First-principles data

Compound  Functional  Interface energy [J/m²]
Cd2SeTe (110)–NbCrN interface  r2SCAN  0.25
AlP (001)–YAu interface  r2SCAN  -0.08
AlP (110)–HfSi2 interface  r2SCAN  0.843
ZnSe (001)–Pd3Sn interface  r2SCAN  0.74